Calculations on Ti₂IrN [R-3m, no. 166] with DFT (r2SCAN) yield an energy above hull of 111 meV/atom, a cohesive energy of 6.66 eV/atom, a states at Fermi level of 0.71 per eV per atom, an unenhanced Sommerfeld coefficient of 6.68 mJ/(mol K²), a density of 10.17 g/cm³ and a formation energy with spin-orbit coupling of -1.337 eV/atom.
With DFT (r2SCAN), we obtain for Nb4MoFe [P4/mmm] an energy above hull of 39 meV/atom, a cohesive energy of 6.02 eV/atom, a states at Fermi level of 0.67 per eV per atom, an unenhanced Sommerfeld coefficient of 9.54 mJ/(mol K²) and a density of 8.77 g/cm³.
With PBEsol+DMFT, we obtain for MoPAs [C2/m, no. 12] an electronic heat capacity coefficient γ of 1.860 mJ/(mol K²).
With r2SCAN, quasi-harmonic to first order, at constant pressure, with the electrons' part, if any, we obtain for LaNiP [P6₃/mmc, no. 194] a heat capacity at constant pressure at 300 K by r2SCAN of 72.3 J/(mol K).